compound	symmetry	method	result
KNaPaI6	P-31c	r2SCAN+rVV10	mean Bader basin volume (K) 22.8 Å³; mean Bader basin volume (Na) 10.0 Å³; mean Bader basin volume (Pa) 22.5 Å³; mean Bader basin volume (I) 56.1 Å³
Th2Al7	Pbam	r²SCAN	mean Bader basin volume (Th) 24.9 Å³; mean Bader basin volume (Al) 19.5 Å³
CuNi3	Pmmn	r²SCAN	mean Bader basin volume (Ni) 10.8 Å³; mean Bader basin volume (Cu) 10.6 Å³
Bi2CoMnO6	C2/c	r2SCAN+U	mean Bader basin volume (Bi) 17.2 Å³; mean Bader basin volume (Co) 8.9 Å³; mean Bader basin volume (Mn) 6.7 Å³; mean Bader basin volume (O) 11.5 Å³
B5KO9Sr	P2_1/c	r²SCAN	mean Bader basin volume (K) 18.7 Å³; mean Bader basin volume (Sr) 17.6 Å³; mean Bader basin volume (B) 1.4 Å³; mean Bader basin volume (O) 15.6 Å³
BeCrS7Sm3	P6_3	r²SCAN	mean Bader basin volume (Sm) 17.7 Å³; mean Bader basin volume (Be) 2.0 Å³; mean Bader basin volume (Cr) 9.5 Å³; mean Bader basin volume (S) 26.4 Å³
CoEr3Si3	C2/m	r²SCAN	mean Bader basin volume (Er) 16.5 Å³; mean Bader basin volume (Co) 15.5 Å³; mean Bader basin volume (Si) 22.6 Å³
FeCoSb4	P2/m	r²SCAN	mean Bader basin volume (Fe) 13.0 Å³; mean Bader basin volume (Co) 13.5 Å³; mean Bader basin volume (Sb) 23.9 Å³
CaNi5Cu7	Imm2	r²SCAN	mean Bader basin volume (Ca) 12.1 Å³; mean Bader basin volume (Ni) 12.3 Å³; mean Bader basin volume (Cu) 12.5 Å³
Ba2Hf3Se8	C2/m	r2SCAN+rVV10	mean Bader basin volume (Ba) 29.2 Å³; mean Bader basin volume (Hf) 13.4 Å³; mean Bader basin volume (Se) 36.6 Å³
Mg2Pd5Sn	Pbam	r²SCAN	mean Bader basin volume (Mg) 5.5 Å³; mean Bader basin volume (Pd) 19.7 Å³; mean Bader basin volume (Sn) 17.3 Å³
CrO4Zr	P1	r2SCAN+U	mean Bader basin volume (Cr) 6.7 Å³; mean Bader basin volume (Zr) 10.3 Å³; mean Bader basin volume (O) 12.4 Å³
Rb3PO4·7H2O	P2_1	r²SCAN	mean Bader basin volume (Rb) 25.9 Å³; mean Bader basin volume (H) 1.8 Å³; mean Bader basin volume (P) 2.9 Å³; mean Bader basin volume (O) 18.3 Å³
Ge2Ir	C2/m	r²SCAN	mean Bader basin volume (Ir) 19.4 Å³; mean Bader basin volume (Ge) 14.9 Å³
Ag3Ge4Te8	C2/m	r2SCAN+rVV10	mean Bader basin volume (Ag) 19.5 Å³; mean Bader basin volume (Ge) 18.6 Å³; mean Bader basin volume (Te) 31.9 Å³
Cl2F7Rb	P-1	r²SCAN	mean Bader basin volume (Rb) 26.3 Å³; mean Bader basin volume (Cl) 14.8 Å³; mean Bader basin volume (F) 15.2 Å³